First-principles data

Mg14CrBi (space group #38) / r2SCAN / orbital-resolved DOS at E_F for Cr 3d (eV⁻¹ per Cr atom): 0.34 / orbital-resolved DOS at E_F for Bi 6s (eV⁻¹ per Bi atom): 0.015 / orbital-resolved DOS at E_F for Bi 6p (eV⁻¹ per Bi atom): 0.38